1. rhombohedral Ag2TeCl6 in R-3, +0.5% (11-20) biaxial strain: rev-vdW-DF2 strain energy 0.046 meV per atom, average in-plane stress (σ_xx + σ_yy)/2 (tensile > 0) 0.126 GPa
2. B8 MgTe, under uniaxial strain of +1% in the [11-20] direction: PET-OMAD-S (machine-learned potential) strain energy 0.518 meV per atom, σ_uniaxial (tensile > 0) 0.642 GPa
3. rhombohedral ordered Sn0.5Ge0.125Si0.375 in R3m, +2.25% [1-100]/[0001] shear strain: SevenNet-l3i5 (machine-learned potential) strain energy 0.556 meV per atom, shear stress σ_s 0.269 GPa
4. MoSi2-type Au2Al in I4/mmm, +3% (110) biaxial strain: EAM (force field) strain energy 14.85 meV per atom, average in-plane stress (σ_xx + σ_yy)/2 (tensile > 0) 4.202 GPa
5. monoclinic SnSi4Ge4C in Cm, +2.25% (100) biaxial strain: GFN1-xTB (tight binding) strain energy 9.551 meV per atom, average in-plane stress (σ_xx + σ_yy)/2 (tensile > 0) 3.239 GPa
6. monoclinic NbP2 in C2/m, under uniaxial strain of +1.2% in the [010] direction: r2SCAN strain energy 1.741 meV per atom, σ_uniaxial (tensile > 0) 2.774 GPa
7. InSiS3 in P-31m, -0.5% biaxial strain in the (0001) plane: vdW-DF3-opt2 strain energy 0.584 meV per atom, average in-plane stress (σ_xx + σ_yy)/2 (tensile > 0) -0.762 GPa
8. β-TeO3, +4.5% [1-100]/[11-20] shear strain: PBEsol strain energy 8.041 meV per atom, shear stress σ_s 4.897 GPa
9. monoclinic Mg2Ni10As3P in C2, +1.5% (010) biaxial strain: CHGNet 0.3.0 (machine-learned potential) strain energy 1.986 meV per atom, average in-plane stress (σ_xx + σ_yy)/2 (tensile > 0) 1.635 GPa
10. B11 TiCu, +2.4% equibiaxial strain in (100), other strain components zero: EAM (force field) strain energy 11.11 meV per atom, average in-plane stress (σ_xx + σ_yy)/2 (tensile > 0) 4.614 GPa
11. orthorhombic Si7C in Pmm2, under uniaxial strain of +1.2% in the [010] direction: GFN1-xTB (tight binding) strain energy 1.230 meV per atom, σ_uniaxial (tensile > 0) 1.730 GPa
12. hexagonal close-packed Al, +1.8% [0001]/[11-20] shear strain: BEEF-vdW (remark: doubtful: the k-mesh, or the interpolation on it, may be too coarse) strain energy 0.286 meV per atom, shear stress σ_s 0.260 GPa